Y2ZnN (Cmcm) | GGA-PBEsol | unit cell volume (Z = 4) 291.5 Å³
GeV2O6 (P-1) | r2SCAN+U | unit cell volume 93.06 Å³ | number of atoms in the cell 9 | volume per atom 10.34 Å³
NiCu2AgAl (Pm) | r²SCAN | unit cell volume (10 atoms) 132.1 Å³
Cu2CoSe3 (C2) | r2SCAN+rVV10 | unit cell volume 2310 Å³ | number of atoms in the cell 132
PtNiGa2 (P4/mmm) | PET-OMat-S (machine-learned potential) | unit cell volume (Z = 1) 55.49 Å³
GdCuSi (P63/mmc) | MACE-MPA-0 (machine-learned potential) | unit cell volume (6 atoms) 115.1 Å³
Dy4MnS7 (Cm) | GGA-PBE | unit cell volume (Z = 2) 527.3 Å³
nickel monogermanide (P213) | MACE-MPA-0 (machine-learned potential) | unit cell volume 103.8 Å³ | number of formula units Z 4 | volume per atom 12.98 Å³
LaHf4Mo2 (P3) | r²SCAN | unit cell volume (77 atoms) 1702 Å³ | volume per atom 22.11 Å³
AgCuCdSiSe4 (I-4) | SevenNet-0 (machine-learned potential) | unit cell volume 396.3 Å³ | number of atoms in the cell 16 | volume per atom 24.77 Å³
AuIn (P21/m) | HSE | unit cell volume (Z = 2) 84.43 Å³
Au2Pb (Fd-3m) | r²SCAN | unit cell volume 520.3 Å³ | number of formula units Z 8 | volume per atom 21.68 Å³
Co6OsAl (P-6m2) | r²SCAN | unit cell volume 90.24 Å³ | number of formula units Z 1
BaSr2Ni (Cmcm) | r2SCAN+rVV10 | unit cell volume 633.0 Å³ | number of formula units Z 4
Zr6ZnSn (Pm-3) | r2SCAN+D3(BJ)+SOC | unit cell volume 169.6 Å³ | number of formula units Z 1
Al5P2AsN2 (I-4m2) | GGA-PBEsol | unit cell volume 320.6 Å³ | number of atoms in the cell 20
Li3Al (Fm-3m) | r²SCAN | unit cell volume (Z = 4) 272.3 Å³
yttrium orthotantalate (I-4m2) | LDA | unit cell volume (12 atoms) 171.7 Å³ | volume per atom 14.31 Å³
alpha-stannous sulfide (Pnma) | rev-vdW-DF2 | unit cell volume 196.9 Å³ | number of atoms in the cell 8 | volume per atom 24.61 Å³
Ag3AuSe2 (R32) | SevenNet-l3i5 (machine-learned potential) | unit cell volume (hexagonal axes) 415.4 Å³ | number of atoms in the cell 18
Ti5N6 (Cmmm) | r²SCAN | unit cell volume 437.8 Å³ | number of formula units Z 4
HfTa2Si6 (C222) | GGA-PBEsol | unit cell volume 265.5 Å³ | number of atoms in the cell 18 | volume per atom 14.75 Å³
In2AlN3 (Cmc21) | SevenNet-l3i5 (machine-learned potential) | unit cell volume 336.2 Å³ | number of formula units Z 4
Na2CaBiF8 (Pmmm) | r²SCAN | unit cell volume 161.9 Å³ | number of formula units Z 1 | volume per atom 13.49 Å³
Ir4In4AlB (C2/m) | HSE | unit cell volume 333.6 Å³ | number of atoms in the cell 20
Tl3InO6 (Ibca) | HSE | unit cell volume 1138 Å³ | number of atoms in the cell 80
SrSnNCl (R3m) | PBE+D3(BJ) | unit cell volume (hexagonal axes, 12 atoms) 271.8 Å³
Rb4HfS4 (P-421c) | GGA-PBE | unit cell volume 644.9 Å³ | number of formula units Z 2 | volume per atom 35.83 Å³
TaWV2P4 (Fmm2) | PET-OMat-S (machine-learned potential) | unit cell volume (32 atoms) 457.0 Å³
Au5Pd (P4/mmm) | MACE-MPA-0 (machine-learned potential) | unit cell volume 105.6 Å³ | number of atoms in the cell 6
1T-stannic selenide | PBE+D3(BJ) | unit cell volume (3 atoms) 76.77 Å³
NaPrRuH6 (F-43m) | GAM | unit cell volume (Z = 4) 399.9 Å³ | volume per atom 11.11 Å³